First-principles data

When monoclinic Sr$_3$CuAg [C2/m] is calculated with r2SCAN, the shortest Cu–Cu distance is 2.44 angstrom, the shortest Ag–Ag distance is 2.96 angstrom, the nearest-neighbour Sr–Cu distance is 3.00 angstrom and the nearest-neighbour Sr–Ag distance is 3.28 angstrom.
When cubic Mg$_3$NF$_3$ [Pm$\bar{3}$m] (at a temperature of 300 K) is calculated with r2SCAN, the third-order force as a percentage of the second-order force for classical thermal displacements is 14, the four-phonon share of heat-carrying phonon scattering in per cent is 16 and the coherences' conductivity κ$_C$ as a percentage of total lattice thermal conductivity is 3.
When C16H16BrNO4 [Cc] is calculated with r2SCAN+rVV10, the N 2p orbital occupancy per atom is 3.7, the mean energy of the filled nitrogen 2p states measured from the valence band edge is -6.03 eV, the Br 4p orbital occupancy per atom is 5.0 and the mean energy of the filled bromine 4p states measured from the valence band edge is -2.43 eV.
We ran r2SCAN on NaAmIrH6 [F-43m] and found that its Am magnetic moment is 6.28 Bohr magnetons.
We ran HSE06 on orthorhombic BaFe$_2$OS$_2$ [Pmmn] and found that its calculated min. direct gap is 2.49 eV.
When trigonal VZrPt$_2$S$_8$ [P3m1] is calculated with rev-vdW-DF2, the net spin moment is 0.09 Bohr magnetons per atom.
When the Bi(0001)/monolayer PtTe$_2$ contact is calculated with r2SCAN+rVV10, the unrelaxed work of adhesion is 0.359 J/m2, the monolayer–substrate separation is 3.104 angstrom, the contact work function is 4.164 eV and the vacuum level shift on adding the 2D layer is 0.169 eV.
We ran r2SCAN on orthorhombic YLu$_3$Zr$_2$P$_6$ [Amm2] ((010) plane strained biaxially by +0.75%) and found that its softest optical mode frequency at q = 0 (negative if unstable) is 81.47 1/cm.
We ran mBEEF on hexagonal Ag$_2$SbTe [P$\bar{6}$m2] and found that its cell volume per atom is 23.8 A^3/atom.
We ran r2SCAN on tetragonal NiPd$_2$Zn$_5$ [I4/mmm] and found that its bare Drude plasma energy is 7.14 eV, its minimum unscreened plasma energy over polarizations is 6.64 eV, its lowest plasmon excitation energy is 12.57 eV, its −Re(ε)/Im(ε) at a wavelength of 633 nm is 0.53, its solar absorptance of an opaque sample is 29 % and its luminous transmittance of a 10 nm thick film is 33 %.
We ran r2SCAN on rhombohedral Ca$_7$Al$_{10}$ [R$\bar{3}$m] and found that its Al 3p orbital occupancy per atom is 2.7 and its normalized first moment of the occupied Al 3p projected density of states about E$_F$ is -2.52 eV.
We ran r2SCAN on the (001) surface of Hf2Hg [I4/mmm] (ending in half a plane of Hg over Hf) and found that its WF is 4.07 eV.
We ran r2SCAN on a neutral Zn vacancy in LaZnGa [P63/mmc] (Zn-rich) (remark: Another defect let the crystal relax to a form that is 20 meV per atom lower, so the crystal is unstable at 0 K, and these numbers are for the undistorted form) and found that its defect formation enthalpy ΔH$_f$ is 1.36 eV.
When orthorhombic Sr$_2$Ag$_3$Zn$_5$ [Ibam] is calculated with r2SCAN, the ε′(633 nm) is -17 and the imaginary dielectric function ε$_2$(633 nm) is 12.
We ran r2SCAN on Zr2CuZn3 [Pmm2] and found that its bare plasma frequency ω$_{pl}$ is 3.91 eV, its square root of the mean-square Fermi velocity is 3.72 ×10⁵ m/s, its ρ$_0$ × λ is 12.7 ×10⁻¹⁶ Ω m², its smallest intraband plasma frequency is 2.94 eV, its plasma frequency along the direction where it is highest is 4.97 eV and its best-axis ρλ is 7.98 ×10⁻¹⁶ Ω m².
We ran r2SCAN on the (0001) surface of C40 TiSi$_2$ and found that its WF is 3.79 eV. Measurements on TiSi2 (Fddd) find a work function of 4 eV (approximate mid-value of reported values).
When orthorhombic InAl$_4$S$_7$ [Pmn2$_1$] is calculated with r2SCAN, the B/G ratio is 1.30, the compressional wave velocity is 4.30 km/s, the shear sound velocity is 2.65 km/s, the average speed of sound is 2.92 km/s, the T$_{Debye}$ is 300 K and the κ$_L$,min is 0.64 W m⁻¹ K⁻¹.
We ran PBE+D3 on monoclinic MoO2 [P21/c] and found that its E$_{form}$ is -1.93 eV atom⁻¹. In the lab, it shows a formation enthalpy of -585.2 kJ/mol.
We ran r2SCAN+rVV10 with HSE06 band edges on a film of SrTiO$_3$(100) on OsAl$_2$(001) and found that its E$_v$(SrTiO$_3$) - E$_v$(OsAl$_2$) is -2.81 eV and its E$_c$(SrTiO$_3$) - E$_c$(OsAl$_2$) is -0.513 eV.
We ran PBEsol on tetragonal In$_2$S$_2$Te [I4$_1$md] and found that its C$_{44}$ is 11.64 GPa, its Poisson's ratio (Voigt–Reuss–Hill average) is 0.235, its longitudinal sound velocity v$_l$ (polycrystalline) is 2.606 km/s, its polycrystalline transverse sound velocity is 1.534 km/s and its Debye characteristic temperature from elastic data is 160.9 K.
We ran r2SCAN on monoclinic TlCu$_3$Se$_2$ [C2/m] ((001) plane strained biaxially by +1.5%) and found that its energy difference ΔE with respect to the unstrained lattice is 1.752 meV/atom and its mean in-plane normal stress in the tension-positive convention is 0.924 GPa.
When rock-salt TaC [Fm$\bar{3}$m] (under biaxial strain of -1.5% in the (110) plane, other dimensions fixed) is calculated with AM05, the softest optical mode frequency at q = 0 (negative if unstable) is 600.1 1/cm.
When a-In$_{0.63}$Sn$_{0.37}$O$_{1.685}$ is calculated with r2SCAN+rVV10 (remark: a learned potential made the glass), the Cahill-Pohl minimum thermal conductivity at 300 K is 0.92 W m⁻¹ K⁻¹, the high-T Cahill-Watson-Pohl minimum thermal conductivity is 1.0 W m⁻¹ K⁻¹, the longitudinal sound speed c$_L$ is 5.09 km/s and the transverse sound velocity v$_t$ is 2.57 km/s.
We ran r2SCAN with HSE06 band edges on a P-for-Si substitution in sinoite (Si$_2$ON$_2$) and found that its (+1/-1) charge transition level above the VBM is 4.70 eV and its (+1/-1) charge transition level below the CBM is 1.91 eV.